First-principles data

r²SCAN predicts that ScPt2In7 (space group I4/mmm) has a volume of the conventional unit cell (Z = 2) of 442.8 Å³.